compound; space group; system; theory; remark; result
Np3K2RbS8; Cm; -; r²SCAN+rVV10; -; magnetic moment 0.57 μ_B/atom
BaHI3O9; P21/c; -; r²SCAN; -; formation energy per atom -0.90 eV atom⁻¹
Al3Y5Ca; P63/mcm; -; r²SCAN; -; average volume per atom 26.9 Å³ per atom
ordered BeSe0.5S0.5; I-42d; neutral missing Se atom, Se-rich regime; r²SCAN; -; E_f 5.07 eV
Na2HPO3·5H2O; Pmn21; -; r²SCAN and r²SCAN+rVV10; signs depend on the cell's orientation; "r23^el 0.07 pm/V; r13^el -0.19 pm/V; r51^el -0.19 pm/V; r42^el 0.07 pm/V; r33^el 0.02 pm/V"
Bi6Rh7La4; Im-3m; -; r²SCAN; -; "real part of the relative permittivity at 633 nm 2.0; imaginary part of the dielectric constant at a wavelength of 633 nm 15"
PtTeO; P4/mmm; -; PET-OMat-S (machine-learned potential); -; "modulus of rigidity (Hill average) 37.73 GPa; Young's modulus E in the Hill approximation 102.7 GPa; highest phonon frequency at q = 0 for the cell used in the calculation 301.2 cm-1; VRH Poisson's ratio 0.362; longitudinal wave speed c_L in a polycrystal 4.051 km s⁻¹; shear sound speed (polycrystalline) 1.886 km s⁻¹"
HfLi2TeO6; R3; -; derived from the RPA on the volume (on r²SCAN's orbitals); -; mass density ρ within the random phase approximation (RPA) 6.09 g/cc
VHf2NaF11; C2/m; -; r²SCAN+U shifted to the HSE06 gap; -; "direct absorption edge (α = 1 μm⁻¹) 4.06 eV; calculated E_onset − E_g 0.01 eV; direct absorption edge (α = 10 μm⁻¹) 4.49 eV; α_direct at λ = 589 nm 0.00 per μm; limiting efficiency of a 0.5-micrometre-thick solar cell based on the direct absorption spectrum 0.0 %"
V2O11Se2; C2/c; -; r²SCAN; -; K_0 36 GPa
RuMgO4; Pnc2; (001) in-plane biaxial strain of +0.8%; r²SCAN-L; -; "mean density of states in a window of roughly ±0.4 eV centred on E_F 0.660 states/eV per atom; strain energy 0.836 meV per atom; mean in-plane stress (negative in compression) 1.807 GPa"
NiRuNb2; P4/mmm; at the lattice parameters of W2RuNi; HSE06; without LO-TO splitting; top zone-centre optical mode 306 cm-1